Computed values

compound  space group  theory  remark  ΔE_mix vs. I41/amd SrCu2O2 and I41/amd PbCu2O2 [meV per atom]
SrPbCu4O4  I-4m2  HSE06 hybrid DFT  doubtful: the cell and its end members may not have kept one structure  -9.177